Simulation summary

Sr<sub>4</sub>BiNTe (I4mm), for T = 600 K by r2SCAN+rVV10 => lattice thermal conductivity along the a axis within a single 100 nm grain 0.99 W/m-K, single-grain lattice thermal conductivity κ<sub>l</sub> (b axis, 100 nm grain) 0.99 W/m-K, intragranular κ<sub>lat</sub> along the c axis (grain size 100 nm) 0.43 W/m-K